DFT results

Cu2In2SnSb (R3m); optB86b-vdW; unit cell volume (hexagonal axes, 18 atoms) 396.6 Å³